Calculated properties

Formula, Space group, Case, Theory, Remark, Result
LaAsS, Pnma, -, r2SCAN, -, La a-axis RMS displacement at 298 K 0.082 Å; u_rms(La) along b at 298 K 0.072 Å; rms thermal displacement of La atoms parallel to c at 298 K 0.075 Å; As a-axis RMS displacement at 298 K 0.085 Å; u_rms(As) along b at 298 K 0.090 Å; rms thermal displacement of As atoms parallel to c at 298 K 0.090 Å
tetragonal YC₂, -, at 300 K, r2SCAN, -, volumetric heat capacity at constant volume 2.22 MJ/(m³ K)
SrTlO₆I, P312, -3% uniaxial strain along [1-100], HSE06, -, unit cell dimension a 5.406 Å; c-axis lattice parameter 5.279 Å; mass density 6.259 g/cm³; ⟨dNN⟩ 1.982 Å; minimum first-shell coordination distance d_min of I 1.865 Å; longest I–neighbour distance in the first coordination sphere 1.881 Å
amorphous Ge40Ga11Se49, -, -, r²SCAN+rVV10, a learned potential made the glass; this method failed its lab check; its conductivities tend to be low, Allen–Feldman thermal conductivity κAF at room temperature 0.217 W/(m·K); thermal diffusivity D at room temperature 0.143 mm²/s